DFT results

formula & case & method & m_h* (harmonic average over directions) [m_e] & E_strain [meV per atom] & average in-plane normal stress (+ tensile, − compressive) [GPa] \\
\hline
cubic BAs & +1.6% biaxial strain in (111), no Poisson relaxation & BLYP & 0.233 & 7.029 & 4.736 \\